Mg6CuHg4 (space group Ibam) | r2SCAN meta-GGA | cell volume V (44 atoms) 907.7 Å³
SnGe2Si2 (space group Imm2) | PET-MAD-S 1.6 (machine-learned potential) | volume of the unit cell 479.6 Å³ | number of formula units Z 4 | volume per atom 23.98 Å³
ordered Ba0.5Sr0.5TiO3 (space group Imm2, #44) | MACE-MPA-0 (machine-learned potential) | conventional cell volume 258.2 Å³ | number of atoms in the cell 20 | volume per atom 12.91 Å³
MnGe2O6 (space group P4_2/mnm, #136) | r2SCAN meta-GGA | conventional cell volume (Z = 2) 167.2 Å³